Crystal; Symmetry; Case; Method; Remark; Result
cassiterite (O₂Sn); -; V_{O}-V_{O}; HSE; v_O–v_O(+4) may not be converged; E_b (isolated defects minus complex) for p-type limit, E_F = E_v -0.91 eV
Ag₂S₃Si; #14; (010) surface, terminated by Ag over S, half a layer of S, S, Si and Ag; r²SCAN; -; change in distance of the outermost Ag atoms from the slab midplane on relaxation -0.70 angstrom
La₂O₉Se₃; #62; -; r²SCAN; -; "u_rms(O) along a at 298 K 0.104 angstrom; rms displacement u_rms of O along [010] at T = 298 K 0.130 angstrom; r.m.s. amplitude of thermal vibration of O along the c-axis at T = 298 K 0.114 angstrom"
erbium bismuth oxide (ErBiO₃); #73; -; HSE; -; "calculated density 8.98 g cm⁻³; energy relative to competing phases 79 meV/atom"
mercury cadmium sulfide (Hg₄CdS₅); #156; -; r2SCAN+rVV10; without LO-TO splitting; highest optical phonon frequency at Γ 294 cm^-1
thallium cadmium bromide (Tl₂CdBr₈); #12; -; r2SCAN+rVV10 shifted to the HSE06 gap; -; "theoretical absorption onset energy minus bandgap 0.08 eV; E_onset (direct absorption, α = 10/μm) 3.13 eV; direct absorption coefficient at 589 nm 0.00 per μm; maximum theoretical PV efficiency for a 0.5-micrometer-thick absorber (direct absorption only) 14.9 %"
intermetallic RhCoAl₂; #225; -; PET-OMAD-S (machine-learned potential); -; "shear modulus (VRH average) 95.78 GPa; E_Hill 245.3 GPa; single-crystal elastic constant C11 275.8 GPa; single-crystal elastic constant C12 141.9 GPa; single-crystal elastic constant C44 121.7 GPa; ν (Hill average) 0.281"
DyK₃O₇Si₂; #193; -; r²SCAN; -; "rms atomic displacement of potassium per Cartesian direction at 0 K 0.061 angstrom; rms atomic displacement of dysprosium per Cartesian direction at 0 K 0.030 angstrom; rms atomic displacement of silicon per Cartesian direction at 0 K 0.041 angstrom; rms atomic displacement of oxygen per Cartesian direction at 0 K 0.063 angstrom"
CaCu3Ga2; P6/mmm; -; r²SCAN; -; "stiffness coefficient c11 131 GPa; stiffness coefficient c12 65.3 GPa; stiffness coefficient c13 65.9 GPa; stiffness coefficient c33 194 GPa; stiffness coefficient c44 57.4 GPa"
WMo3Te2Se2S4; P3m1; -; r2SCAN+rVV10; -; D(E_F) 0.062 per eV per atom
intermetallic Ag₇Al₃; #12; -; r²SCAN; -; "absorptive part of the interband relative permittivity at 3 eV 7.5; absorptive part of the interband relative permittivity at 5 eV 3.9"
film of Sc(0001) on O-terminated delafossite-structured PtCoO₂(01−11); -; -; r2SCAN+rVV10; -; interfacial separation 0.88 angstrom